{"formula": "ordered ZnGa0.5Al0.5", "sg": "C2/m", "case": "pressure: 12 GPa", "xc": "DFT-r2SCAN", "remark": "without LO-TO splitting", "ω_max(Γ) [cm-1]": 322}